VASP (PBE+U) predicts that carbon complexed with germanium in GaN has a level above the valence edge of 0.2696 eV, a log10 of the hole capture coefficient of -6.42 cm³/s, a DLTS peak temperature of 128 K and a luminescence energy of 2.67 eV. VASP (PBE+U) gives Sr–O in Al5Ga31N36 a level above the valence edge of 0.6023 eV, a log10 of the hole capture coefficient of -6.60 cm³/s, a DLTS peak temperature of 280 K and a luminescence energy of 2.46 eV. VASP (HSE06 on PBE+U geometries) gives Sr incorporated into Ga30In6N36 a level above the valence edge of 0.9370 eV, a barrier to hole capture of 0.107 eV, a log10 of the hole capture coefficient of -7.01 cm³/s and a radiative electron capture coefficient of 0.0539 10⁻¹³ cm³/s. VASP (PBE+U) predicts that a 10 nm layer of Ga19In17N36:Ca has a level above the valence edge of 0.4879 eV, a barrier to electron capture of 0.359 eV and a log10 of the SRH lifetime of -5.28 s. VASP (PBE+U) gives the Sr defect in 4e16 cm⁻³ doped Ga21In15N36 of thickness 800 nm a level above the valence edge of 0.7318 eV and a log10 of the dark current of -19.1 A/cm². VASP (PBE+U) predicts that Li–O in 4 nm of Ga18In18N36 has a level above the valence edge of 0.6798 eV and a log10 of the SRH lifetime of -8.74 s. VASP (PBE+U) predicts that C incorporated into Al27Ga3In6N36 has a level above the valence edge of 1.395 eV, a log10 of the hole capture coefficient of -10.9 cm³/s, a DLTS peak temperature of 760 K and a radiative electron capture coefficient of 0.310 10⁻¹³ cm³/s. VASP (PBE+U) gives Ca–O in Al8Ga28N36 a level above the valence edge of 0.3871 eV, a log10 of the hole capture coefficient of -6.82 cm³/s, a DLTS peak temperature of 188 K and a luminescence energy of 2.82 eV. VASP (HSE06 on PBE+U geometries) gives Ca in a 1000 nm Ga17In19N36 layer doped at 1 × 10¹⁸ cm⁻³ a level above the valence edge of 0.5157 eV, a log10 of the SRH lifetime of -9.27 s, an open-circuit voltage of 1.13 V and a log10 of the dark current of -18.2 A/cm². VASP (PBE) predicts that Ba incorporated into GaN has a level above the valence edge of 0.8466 eV, a DLTS peak temperature of 517 K, a luminescence energy of 2.26 eV and a radiative electron capture coefficient of 0.519 10⁻¹³ cm³/s. VASP (HSE06 on PBE+U geometries) gives C incorporated into Al28Ga8N36 a level above the valence edge of 1.598 eV, a barrier to hole capture of 0.572 eV and a radiative electron capture coefficient of 0.554 10⁻¹³ cm³/s. VASP (PBE) gives Hg in Al11Ga21In4N36 a level above the valence edge of 0.4776 eV, a barrier to hole capture of 0.299 eV, a DLTS peak temperature of 269 K and a luminescence energy of 2.75 eV.